Calculated properties

Formula  Symmetry  Method  Maximum distance from Te to its first-shell neighbors [angstrom]
Ag3TeSe4  Cmmm  r²SCAN  2.804